crystal  space group  system  theory  average electron effective mass [m0]
Y6RuO12  R-3  -  HSE06  3.90
Na3InCr2Se6  C2/m  -  r²SCAN  1.60
HgCd2S3  Cc  -  r²SCAN  0.12
Cs3RbS2  P-4m2  -  LDA  0.33
CuInO(PO4)  Pnma  -  r²SCAN  7.30
SrMg2P2O8  P-3  -  PBEsol  0.49
BaGaNbO5  C2/c  -  vdW-DF-cx  0.94
ordered AlP0.4As0.4Sb0.2  R3m  -  r2SCAN+SOC  0.33
C10H16BrCuN4S2  C2/c  -  r2SCAN+rVV10  1.90
C26H22N4O4  P-1  -  r2SCAN+rVV10  2.90
K3TlY2O6  C2/m  -  r²SCAN  0.61
CuPF6  Fm-3m  -  r²SCAN  0.58
Sr3GdCoO6  R-3c  -  r2SCAN+U  7.50
Pt3P2S8  P-3m1  -  r2SCAN+rVV10  0.73
K2HgSiTe4  I-42m  +0.75% uniaxial strain along [001]  PBEsol  0.29
EuGe(BO3)2  R-3  -  r²SCAN  0.81
Mg2SrS3  P-3m1  -  PBEsol  0.45
Sr2Se3  P-1  -  optB88-vdW  0.30
AgRhBr4  C2/m  -  r2SCAN+rVV10  1.40
BeCuGaTe3  Cm  -  r2SCAN+SOC  0.22
CdInPS  R3m  -  r2SCAN+rVV10  0.12
C4O2Se4  P2_1/c  +1.5% biaxial strain in the (010) plane  EV93  2.12
Cs3LiTi7O16  P1  -  r²SCAN  2.60
CsTbZnSe3  Cmcm  -  r2SCAN+rVV10  0.60